Calculated properties

Q: What does DFT (r2SCAN) give for AuLa2 in Cmc21, #36?
A: The energy of formation is -0.60 eV/atom.